First-principles data

KDP-type AsH6NO4 | r²SCAN shifted to the HSE06 gap | refractive index at 589 nm (across c): 1.61 | refractive index at 589 nm (along c): 1.53; vs measured: refractive index 1.58 (single crystal, at 550 nm, in the basal plane), refractive index 1.522 (tetragonal, at 589 nm, along c, 298 K)
hexagonal NZr3 (space group P6_322, hexagonal) | r2SCAN meta-GGA | shear modulus: 66 GPa | Young's modulus: 171 GPa
cubic GeLuNi4 (space group F-43m, cubic), at the lattice parameters of LuNi4Sn | r2SCAN meta-GGA | mean distance to the nearest neighbour: 2.581 Å | mean distance from the Ge site to its 16 nearest neighbours: 2.903 Å
In1.792La0.208O3 (space group Ia-3, cubic), substitutionally disordered alloy | HSE06 hybrid DFT | computed band gap with spin-orbit coupling: 2.84 eV
Cs2SrVCl6 (space group Fm-3m) | r²SCAN+U+rVV10 | energy above hull: 22 meV/atom | density: 3.44 g/cm³
hexagonal As2LuSc (space group P6_3mc, hexagonal) | r2SCAN meta-GGA | magnetic moment: 0.00 μB per atom
rhombohedral As2Hg2Sr (space group R-3m, rhombohedral) | DFT (PBEsol) | lowest optical phonon at the zone centre (negative if imaginary): 35.85 cm⁻¹
hexagonal BaLaN7Si4 (space group P6_3mc, hexagonal) | r2SCAN meta-GGA | elastic constant (C11): 264 GPa | elastic constant (C12): 120 GPa | elastic constant (C13): 105 GPa | elastic constant (C33): 300 GPa | elastic constant (C44): 92.0 GPa
rhombohedral AcCsPo2 (space group R-3m, rhombohedral) | r²SCAN+rVV10 | volume: 48.1 Å³ per atom
Hf4TaN4H (space group I4/m), (130) surface | DFT (PBEsol) | surface energy: 1.84 J/m²
trigonal C4MoSi2W (space group P3m1, trigonal), +2% [0001] uniaxial strain, lateral dimensions fixed | DFT (PBEsol) | lowest optical phonon at the zone centre (negative if imaginary): 70.70 cm⁻¹
Fm-3m MgO(100)/Fd-3m ZnRh2O4(110) junction, fit 2 | r²SCAN+rVV10 with HSE06 band edges | valence offset (film less substrate): -0.644 eV | conduction offset (film less substrate): 3.12 eV
Ni3Si0.25Ge0.75 (space group Pm-3m), random alloy | r2SCAN meta-GGA | mixing energy: 1.6 meV/atom | interaction parameter: 0.034 eV per shared site | density: 9.08 g/cm³ | volume above Vegard's law: 0.0 %
triclinic Mg4Mn5O18Te3 (space group P-1, triclinic), (012)-oriented surface | r2SCAN meta-GGA | surface energy: 1.12 J/m²
Rb2UF6 (space group Immm) | r²SCAN+U | energy above hull: 0.0 meV/atom | density: 5.09 g/cm³
orthorhombic LaGaO3 (space group Pnma) | revPBE | formation energy: -2.48 eV per atom
CoGe(BO3)2 (space group R-3), at 600 K | r²SCAN+U | lattice thermal conductivity: 9.0 W/(m K) | isotopically pure lattice thermal conductivity: 9.2 W/(m K) | lattice thermal conductivity in 100 nm grains: 6.8 W/(m K) | lattice thermal diffusivity: 2.3 mm²/s | isochoric heat capacity: 3.96 MJ/(m³ K) | heat capacity weighted anharmonic linewidth percent of frequency: 1.9
cubic Ag3Ca4F12Rb (space group Im-3, cubic) | r2SCAN meta-GGA | electron density of states mass: 0.64 m_e | effective density of conduction states at 300 K: 1.3e+19 per cm³ | distance to the next conduction band: 2.29 eV | hole density of states mass: 45 m_e | effective density of valence states at 300 K: 7.6e+21 per cm³ | distance to the next valence band: 0.00 eV
monoclinic La3Rh4Si2 (space group C2/m, monoclinic) | r2SCAN meta-GGA | states at the Fermi level: 0.48 per eV per atom
monoclinic NiS4V2 (space group C2/m, monoclinic) | r²SCAN with spin–orbit coupling | orbital moments (spins along b, Ni): 0.068 μB | orbital moments (spins along b, V): -0.016 μB
BaCrNiAs2 (space group I-4m2), at 8 GPa | DFT (PBEsol) | computed band gap: 0.00 eV
monoclinic Ba2F8Ru (space group C2/m, monoclinic) | r2SCAN meta-GGA | computed band gap: 0.97 eV
tetragonal Al3NbNi2 (space group P4/mmm, tetragonal) | WC | elastic constant C33: 211.5 GPa | elastic constant C44: 125.5 GPa | Poisson's ratio (Hill average): 0.288 | longitudinal speed of sound in a polycrystal: 6.711 km/s | transverse speed of sound in a polycrystal: 3.664 km/s | elastic Debye temperature: 512.8 K
orthorhombic AsGaIn4P4 (space group Imm2, orthorhombic) | DFT (PBEsol) | volume: 24.8 Å³ per atom
orthorhombic Cu2S3Si (space group Imm2, orthorhombic), -2.25% biaxial strain parallel to (010) | MS0 | volume: 16.9 Å³ per atom
10H-SZn, (21-30)-oriented surface, top layer Zn3S3, then Zn4S4 | r2SCAN meta-GGA | filled surface states above valence top: 0.87 eV | tensile surface stress averaged over directions: 0.1 N/m
Li2GeS3 (space group Imm2) | r2SCAN meta-GGA | electron effective mass: 0.44 electron masses
ZrSi2 on Si(001), with segregated Au | r²SCAN with HSE06 band edges (remark: this method failed its lab check) | electron barrier: 0.36 eV | hole barrier: 0.75 eV
orthorhombic Bi5La (space group Cmmm, orthorhombic) | r²SCAN+rVV10 | electrons per atom (filled shells, La 5d): 2.2 | electrons per atom (filled shells, La 4f): 0.2 | band centre from the Fermi level (filled shells, La 4f): -1.17 eV | electrons per atom (filled shells, Bi 6s): 1.9 | band centre from the Fermi level (filled shells, Bi 6s): -10.91 eV | electrons per atom (filled shells, Bi 6p): 3.1
TeSe3O (space group P1), -2% biaxial strain in the (010) plane | MACE-MPA-0 (machine-learned potential) | lowest optical phonon at the zone centre (negative if imaginary): 27.51 cm⁻¹
Pt2GeSi (space group Pmc21), neutral Pt vacancy (site 1 of 4), 32-atom cell | rMS-RPBEl | density of states within about 0.4 eV of the Fermi level: 0.266 states/eV per atom
Na3N (space group Pnma) | r2SCAN meta-GGA | sunlight absorbed by an opaque piece: 72 % | daylight through a 10 nm film: 52 % | width of hyperbolic range: 0.00 eV | mean interband ε2 from 800 to 2500 nm: 5.7